tetragonal Li4PoTe (No. 123) by PBEsol+SOC → cell volume 141.6 Å³, number of formula units Z 1
rhombohedral NiHgF6 (No. 148) by r2SCAN → cell volume (hexagonal axes, 24 atoms) 300.8 Å³, volume per atom 12.54 Å³
211 MAX phase Nb2CAl by SevenNet-0 (machine-learned potential) → cell volume 118.4 Å³, number of atoms in the cell 8, volume per atom 14.80 Å³
tetragonal NaBiTi2O6 (No. 99) by PBEsol → cell volume (10 atoms) 122.8 Å³
monoclinic TaNbCSe2 (No. 12) by r2SCAN+D3(BJ) → cell volume (20 atoms) 345.9 Å³
monoclinic ordered Hf0.5Zr0.25Ti0.25O2 (No. 12) by r2SCAN → cell volume (24 atoms) 288.2 Å³
rhombohedral AlCu (No. 166) by PBEsol → cell volume (hexagonal axes) 79.92 Å³, number of formula units Z 3, volume per atom 13.32 Å³
tetragonal ReRh5Ni2 (No. 139) by PBEsol → cell volume (16 atoms) 208.0 Å³